Calculated properties

Q: What does AM05 give for ordered Hf₀.₅Zr₁.₅Ni (space group P4mm, #99)?
A: The conventional cell volume is 106.6 Å³ and the number of atoms in the cell is 6.

Task: estimate the hybrid DFT (HSE06) result for C₂Na₂O₅ (space group Imm2, #44).
Answer: cell volume V 229.1 Å³ and number of atoms in the cell 18

Q: What does DFT (r2SCAN) give for TaAl3 (space group Pm-3m)?
A: The volume of the conventional unit cell (Z = 1) is 62.64 Å³.

Q: What does DFT (r2SCAN) give for P₂S₄Sc₅ (space group C2/m, #12)?
A: The cell volume is 433.4 Å³, the number of formula units Z is 2 and the volume per atom is 19.70 Å³.

Q: What does CHGNet 0.3.0 (machine-learned potential) give for Se₄Ti₅ (space group I4/m, #87)?
A: The volume of the conventional unit cell is 331.5 Å³, the number of atoms in the cell is 18 and the volume per atom is 18.42 Å³.

Task: estimate the DFT (PBEsol) result for CrPt₆Sb (space group P4/mmm, #123).
Answer: unit cell volume 123.4 Å³, number of formula units Z 1 and volume per atom 15.43 Å³

Q: What does DFT (PBEsol) give for CPb₃Si₆ (space group Imm2, #44)?
A: The cell volume is 453.5 Å³, the number of formula units Z is 2 and the volume per atom is 22.67 Å³.

Q: What does PET-OMat-S (machine-learned potential) give for C₃Hf₂Ta (space group I4/mmm, #139)?
A: The unit-cell volume is 144.4 Å³, the number of atoms in the cell is 12 and the volume per atom is 12.04 Å³.

Task: estimate the PET-OMAD-S (machine-learned potential) result for Hf2Si4C3Ge3 (space group P3m1).
Answer: conventional cell volume (Z = 1) 206.5 Å³ and volume per atom 17.21 Å³

Q: What does r2SCAN-L give for iridarsenite (As₂Ir)?
A: The unit cell volume (12 atoms) is 216.1 Å³.

Task: estimate the DFT (PBEsol) result for NiSi₄Ti (space group P2/c, #13).
Answer: volume of the unit cell (Z = 2) 157.1 Å³ and volume per atom 13.09 Å³

Q: What does LAK give for CdCsGdSe₃ (space group Cmcm, #63)?
A: The cell volume V (Z = 4) is 805.7 Å³.

Task: estimate the DFT (r2SCAN) result for H₄Na₂Zn (space group Fddd, #70).
Answer: unit cell volume 711.2 Å³ and number of atoms in the cell 56

Q: What does sX-LDA give for Al₂IrPt₂ (space group P-3m1, #164)?
A: The unit cell volume (Z = 1) is 72.20 Å³ and the volume per atom is 14.44 Å³.

Task: estimate the DFT (r2SCAN) result for O₄SrW (space group P4/nbm, #125).
Answer: cell volume V (Z = 2) 174.7 Å³

Task: estimate the BLYP result for Hf3Pb (space group Pm-3m).
Answer: cell volume V (Z = 1) 93.49 Å³